| compound | symmetry | functional | result |
|---|---|---|---|
| Pb2CuS3 | Immm | HSE12 | volume of the unit cell 275.9 Å³; number of formula units Z 2; volume per atom 22.99 Å³ |
| ZnK3RbO3 | P1, triclinic | r2SCAN | volume of the unit cell (8 atoms) 167.8 Å³ |
| Ba2YInTe5 | Cmc21 | rev-vdW-DF2 | volume of the unit cell 1295 Å³; number of formula units Z 4 |
| PdPtSi2 | Pmc21, orthorhombic | PET-OMat-S (machine-learned potential) | volume of the unit cell 121.7 Å³; number of formula units Z 2; volume per atom 15.21 Å³ |
| Ta2Sc4O11 | P-1, triclinic | r2SCAN | volume of the unit cell 380.2 Å³; number of formula units Z 2 |
| Al2GaAs2Sb | Cm, monoclinic | PBE | volume of the unit cell 307.6 Å³; number of formula units Z 2 |
| CdSr3Ge4Si | Cm, monoclinic | PBEsol | volume of the unit cell (18 atoms) 438.0 Å³ |
| GaInAsP | I212121, orthorhombic | HSE06 | volume of the unit cell 386.7 Å³; number of formula units Z 4 |
| BiAgBa2 | Fm-3m, cubic | HSEsol | volume of the unit cell (Z = 4) 575.2 Å³; volume per atom 35.95 Å³ |
| NiRbCl3 | P63/mmc, hexagonal | PBE | volume of the unit cell (10 atoms) 261.8 Å³; volume per atom 26.18 Å³ |
| GeBi2STe3 | Imm2 | PBE | volume of the unit cell (Z = 2) 465.5 Å³ |
| Al4Co2Fe | R-3m, rhombohedral | r2SCAN | volume of the unit cell (hexagonal axes) 272.6 Å³; number of atoms in the cell 21 |
| Na3Eu3Sb2Bi | P-62m, hexagonal | HSE06 | volume of the unit cell 282.9 Å³; number of atoms in the cell 9 |
| ZnCdNI | R3m, rhombohedral | r2SCAN | volume of the unit cell (hexagonal axes) 226.9 Å³; number of atoms in the cell 12 |
| AlPtHf | P-62m, hexagonal | r2SCAN+SOC | volume of the unit cell 156.2 Å³; number of atoms in the cell 9 |
| In2TeSe2 | R-3m, rhombohedral | r2SCAN+rVV10 | volume of the unit cell (hexagonal axes) 406.9 Å³; number of formula units Z 3 |